DFT results

## RhAs3 (space group Im-3)
r2SCAN + SOC results
remark: The undoped crystal's own electrons and holes change the coefficient by 10 μV/K or more up to 10¹⁸ per cm³ at 300 K, up to 10¹⁹ at 600 K and up to 10¹⁹ at 900 K, and the second set's often at heavier doping and lower temperature too. Those values hang on the gap, and on giving electrons and holes the same relaxation time. r2SCAN can close a real gap. HSE06 gives these bands a gap of 0.04 eV
intrinsic charge-carrier density (ni, 300 K): 3.6e+18 cm^-3
intrinsic charge-carrier density (ni, 600 K): 1.6e+19 cm^-3
intrinsic charge-carrier density (ni, 900 K): 3.7e+19 cm^-3

## Na3UI2Br6 (space group C2/m)
r2SCAN+U results
ΔHf: -1.45 eV atom⁻¹

## Sr2Au4SnSb3 (space group P-4m2)
r2SCAN+rVV10 results
small-sphere absorption in water over the 400–700 nm range: 16 μm²/μm³
small-sphere absorption in water over the 700–1350 nm range: 8.0 μm²/μm³

## MnPdNi (space group C2/m), at 5 GPa
PBEsol+DMFT results
maximum dynamically screened moment of a d shell in the paramagnetic state: 3.766 Bohr magnetons
largest instantaneous d-shell magnetic moment: 3.883 Bohr magnetons